DFT results

According to r2SCAN+rVV10, CaSr<sub>2</sub>As<sub>2</sub> (space group Ibam, orthorhombic) has a bulk modulus of 39 GPa. At the r2SCAN+U level, PuCoNiO<sub>6</sub> (space group P-31c, trigonal) shows an energy above hull of 78 meV/atom, a density of 7.89 g/cm³ and a formation energy with spin-orbit coupling of -1.835 eV/atom. According to r2SCAN with HSE06 band edges, a Ga vacancy in ordered inverse spinel Ga<sub>2</sub>MgO<sub>4</sub> (space group P4<sub>1</sub>22, tetragonal) (site 4b at 0.5 0.24 0) has a transition level above valence band (-2/-3) of 3.24 eV and a transition level below conduction band (-2/-3) of 1.52 eV. According to r2SCAN meta-GGA, CuBaSeF (space group P4/nmm, tetragonal) has a strongest infrared line of 275 cm-1, a strongest infrared line's intensity of 307 km/mol, a total infrared intensity of 909 km/mol and a highest polar longitudinal frequency of 355 cm-1. According to r2SCAN meta-GGA, B2 PdCu (space group Pm-3m) has a vibrational free energy (50 K) of 28 meV/atom, a vibrational free energy (100 K) of 24 meV/atom, a vibrational free energy (200 K) of 4 meV/atom, a vibrational free energy (298 K) of -28 meV/atom, a vibrational free energy (600 K) of -167 meV/atom and a vibrational free energy (1000 K) of -412 meV/atom. According to r2SCAN meta-GGA, the (114) face of Pd<sub>7</sub>Fe (space group I4/mmm, tetragonal) has a surface energy of 1.59 J/m2. At the r2SCAN+rVV10 level, TaZrTe<sub>4</sub> (space group C2/m, monoclinic) shows an interband ε2 (3 eV) of 5.7 and an interband ε2 (5 eV) of 11. According to r2SCAN+U, CrScSr<sub>3</sub>O<sub>6</sub> (space group R-3c, rhombohedral) (at 600 K) has a frequency below which heat is carried (50%) of 92 cm-1 and a frequency below which heat is carried (90%) of 344 cm-1.